Simulation summary

| Crystal | Symmetry | Method | Result |
|---|---|---|---|
| Y6PdGe2 | P-62m | r2SCAN meta-GGA | resistivity–mean free path product along the worst axis 68.5 ×10⁻¹⁶ Ω m²; transport spin polarisation 33 % |
| In16Ni3Y4 | #123 | r2SCAN meta-GGA | resistivity–mean free path product along the worst axis 43.5 ×10⁻¹⁶ Ω m² |
| Sb4ScY3 | #65 | r²SCAN+rVV10 | resistivity–mean free path product along the worst axis 75.3 ×10⁻¹⁶ Ω m² |
| Pd3Sr3Zn8 | #71 | r2SCAN meta-GGA | resistivity–mean free path product along the worst axis 26.3 ×10⁻¹⁶ Ω m² |
| Al3Hf3PdSi2 | #189 | r2SCAN meta-GGA | resistivity–mean free path product along the worst axis 20.2 ×10⁻¹⁶ Ω m² |
| CuO4Ru | #14 | r²SCAN+U | resistivity–mean free path product along the worst axis 164 ×10⁻¹⁶ Ω m²; transport spin polarisation -35 % |
| Ag6InZn2 | #15 | r2SCAN meta-GGA | resistivity–mean free path product along the worst axis 12.8 ×10⁻¹⁶ Ω m² |
| Ni2Pt5Y2Zn | #127 | r2SCAN meta-GGA | resistivity–mean free path product along the worst axis 21.0 ×10⁻¹⁶ Ω m²; transport spin polarisation 3 % |